Computed values

CdAlGaSe3Te [No. 1] by DFT-r2SCAN => lowest zone-center optical phonon frequency (negative if imaginary) 58.51 cm^-1, relative permittivity εr (electronic contribution, averaged over directions) 6.420, zero-frequency electronic refractive index (directional average) 2.534
AgNi5 [No. 47] by EAM (force field) => lowest zone-center optical phonon frequency (negative if imaginary) 78.69 cm^-1
AgK2Rb2F5 [C2/m] by DFT-r2SCAN => lowest zone-center optical phonon frequency (negative if imaginary) 52.15 cm^-1, relative permittivity εr (electronic contribution, averaged over directions) 2.205, zero-frequency electronic refractive index (directional average) 1.485
Sr2GaBiO6 [No. 12], in the unit cell of Sr2AuBiO6 by DFT-r2SCAN => lowest zone-center optical phonon frequency (negative if imaginary) 74.86 cm^-1
HfW3S6Te2 [No. 156] by rVV10 => lowest zone-center optical phonon frequency (negative if imaginary) 12.52 cm^-1
CdGaAsO [No. 160] by DFT-PBEsol => lowest zone-center optical phonon frequency (negative if imaginary) 58.22 cm^-1
Cs2HgSnS4 [No. 5] by PET-OMat-S (machine-learned potential) => lowest zone-center optical phonon frequency (negative if imaginary) 33.67 cm^-1
In6Al2Sb5As3 [Cm] by PET-OMat-S (machine-learned potential) => lowest zone-center optical phonon frequency (negative if imaginary) 30.89 cm^-1
NbIrCo [P63/mmc] by DFT-r2SCAN => lowest zone-center optical phonon frequency (negative if imaginary) 111.4 cm^-1
La2AuAl7 [No. 99] by HISS => lowest zone-center optical phonon frequency (negative if imaginary) 62.84 cm^-1
Lu6AlGaN2 [Fm-3m] by DFT-PBEsol => lowest zone-center optical phonon frequency (negative if imaginary) 38.13 cm^-1
indium niobate [No. 216], in the unit cell of YNbO4 by DFT-r2SCAN => lowest zone-center optical phonon frequency (negative if imaginary) 141.0 cm^-1, relative permittivity εr (electronic contribution, averaged over directions) 2.338, zero-frequency electronic refractive index (directional average) 1.529, refractive index difference ne − no 0.000
VC2 [No. 191], in the unit cell of VB2 by HSE12s (remark: doubtful) => lowest zone-center optical phonon frequency (negative if imaginary) -693.4 cm^-1
Rb4Li2BiSb [No. 38], -1.5% uniaxial strain parallel to [001] by DFT-PBEsol => lowest zone-center optical phonon frequency (negative if imaginary) 41.98 cm^-1
ordered Zr0.5Ti1.5Mo3Cr [No. 160] by DFT-PBEsol => lowest zone-center optical phonon frequency (negative if imaginary) 110.8 cm^-1
MoIr5 [No. 65], at 12 GPa by PET-OMat-S (machine-learned potential) => lowest zone-center optical phonon frequency (negative if imaginary) 115.2 cm^-1
HgAsAlSeTe3 [No. 1] by DFT-r2SCAN => lowest zone-center optical phonon frequency (negative if imaginary) 32.09 cm^-1
ordered In0.25Al0.75P0.5As0.5 [No. 38], +1.2% uniaxial strain parallel to [100] by DFT-PBEsol => lowest zone-center optical phonon frequency (negative if imaginary) 51.28 cm^-1, mean phonon thermal conductivity κph at a temperature of 300 K 22.52 W/(m K), average lattice thermal conductivity of the isotopically pure crystal at 300 K 22.56 W/(m K)
SrZnP [No. 12], in the unit cell of CaZnP by PET-OMat-S (machine-learned potential) => lowest zone-center optical phonon frequency (negative if imaginary) 111.5 cm^-1
rock-salt yttrium nitride [No. 225], +3% uniaxial strain parallel to [001] by PET-OMAD-S (machine-learned potential) => lowest zone-center optical phonon frequency (negative if imaginary) 100.7 cm^-1
Sc2NiZn [No. 38] by DFT-PBEsol => lowest zone-center optical phonon frequency (negative if imaginary) 134.3 cm^-1
ZnIn3AsTe4 [No. 1] by DFT-PBEsol => lowest zone-center optical phonon frequency (negative if imaginary) 53.25 cm^-1
Ga5AlAs4Sb2 [Pmm2] by MACE-MPA-0 (machine-learned potential) => lowest zone-center optical phonon frequency (negative if imaginary) 43.81 cm^-1
TiOsGa2 [F-43m] by SevenNet-l3i5 (machine-learned potential) => lowest zone-center optical phonon frequency (negative if imaginary) 105.5 cm^-1
PtPdCuGa [No. 99] by DFT-PBEsol => lowest zone-center optical phonon frequency (negative if imaginary) 86.90 cm^-1
TiGe [No. 71] by DFT-PBEsol => lowest zone-center optical phonon frequency (negative if imaginary) -68.78 cm^-1
PdAl [No. 198], [110]–[001] shear strain: +2.25% by MACE-MPA-0 (machine-learned potential) => lowest zone-center optical phonon frequency (negative if imaginary) 103.8 cm^-1
Ba3Sc4O9 [No. 148], +3% isotropic strain within the (11-20) plane by DFT-PBEsol => lowest zone-center optical phonon frequency (negative if imaginary) 20.19 cm^-1, relative permittivity εr (electronic contribution, averaged over directions) 4.721, zero-frequency electronic refractive index (directional average) 2.173
L12 Pt3Ga [Pm-3m] by WC => lowest zone-center optical phonon frequency (negative if imaginary) 88.07 cm^-1
InBNP [No. 26] by DFT-PBEsol => lowest zone-center optical phonon frequency (negative if imaginary) 70.54 cm^-1
Rh3CuAl4 [No. 123] by DFT-r2SCAN => lowest zone-center optical phonon frequency (negative if imaginary) 95.65 cm^-1
CdI2-type nickel dioxide, [11-20]–[0001] shear strain: +1.5% by rVV10 (remark: doubtful: it relaxed to a cell whose proportions differ from the given one's by over 8%) => lowest zone-center optical phonon frequency (negative if imaginary) 471.7 cm^-1